Within r2SCAN, Fe5Si3 [R-3m, #166] is found to have a unit cell volume (hexagonal axes, Z = 3) of 250.3 Å³.

BaBi2O4 [C2/m, #12] was studied in r2SCAN+D3(BJ), where its volume of the conventional unit cell (Z = 4) equals 534.9 Å³.

KSrCO3F [P-6m2, #187] was studied in PBE, where its volume of the conventional unit cell (Z = 1) equals 116.7 Å³.

Within r2SCAN, Pb2Si2O7 [C2, #5] is found to have a volume of the unit cell (Z = 2) of 293.5 Å³ and a volume per atom of 13.34 Å³.

TiWC2 [R-3m, #166] was studied in PBEsol, where its cell volume (hexagonal axes) equals 120.3 Å³ and its number of atoms in the cell equals 12.

β-lanthanum was studied in PBEsol, where its cell volume equals 135.3 Å³, its number of atoms in the cell equals 4 and its volume per atom equals 33.83 Å³.

Within r2SCAN, BaSr2TiO5 [Immm, #71] is found to have a volume of the conventional unit cell (18 atoms) of 272.5 Å³ and a volume per atom of 15.14 Å³.

ZnAl2GeN4 [I-42m, #121] was studied in r2SCAN, where its volume of the unit cell (Z = 2) equals 173.8 Å³ and its volume per atom equals 10.86 Å³.

CaHfO3 [R-3] was studied in r2SCAN, where its volume of the conventional unit cell (hexagonal axes) equals 403.8 Å³ and its number of formula units Z equals 6.

Within r2SCAN, half-Heusler YPdSb is found to have a unit cell volume (12 atoms) of 284.5 Å³ and a volume per atom of 23.71 Å³.

Tl2Zn3O4 [C2/c, #15] was studied in r2SCAN+rVV10, where its volume of the conventional unit cell (Z = 4) equals 542.2 Å³.

Within MACE-MPA-0 (machine-learned potential), ordered Zr0.75Ti0.25O2 [C222, #21] is found to have a unit cell volume (24 atoms) of 340.6 Å³.

silver bismuth disulfide (AgBiS2) [R-3m, #166] was studied in PBE, where its conventional cell volume (hexagonal axes, 12 atoms) equals 352.3 Å³.

KAlAs2O7 [P-1] was studied in r2SCAN, where its unit cell volume (Z = 2) equals 295.5 Å³.

Hf2CN [Pmm2, #25] was studied in LDA, where its unit-cell volume equals 184.7 Å³, its number of formula units Z equals 4 and its volume per atom equals 11.54 Å³.

Li3B13N14 [P2_1, #4] was studied in r2SCANh, where its cell volume equals 576.0 Å³, its number of formula units Z equals 2 and its volume per atom equals 9.600 Å³.

Within r2SCAN+D3(BJ), selenium trioxide (SeO3) [Cmcm, #63] is found to have a cell volume of 301.9 Å³, a number of formula units Z of 4 and a volume per atom of 18.87 Å³.

Within r2SCAN, Ca3Al2TiSi3O13F2 [P-1, #2] is found to have a cell volume V (Z = 2) of 529.0 Å³.

Within r2SCAN+U, vanadium(II) phosphate (V3(PO4)2) [Pca2_1, #29] is found to have a unit cell volume (Z = 4) of 600.6 Å³.

BaYO(BO3) [P-6] was studied in r2SCAN, where its unit cell volume (7 atoms) equals 101.5 Å³ and its volume per atom equals 14.50 Å³.

germanium(IV) fluoride (GeF4) [I-43m, #217] was studied in HSE06+D3, where its volume of the unit cell equals 164.2 Å³ and its number of atoms in the cell equals 10.

Within r2SCAN, Sr3Ru2O9 [P-1, #2] is found to have a unit cell volume of 401.2 Å³ and a number of formula units Z of 2.

Ti3GeO8 [P-43m, #215] was studied in r2SCAN, where its cell volume V equals 111.4 Å³ and its number of formula units Z equals 1.

ordered MgS0.5Se0.5 [R3m, #160] was studied in PBE, where its unit cell volume (hexagonal axes) equals 306.5 Å³ and its number of atoms in the cell equals 12.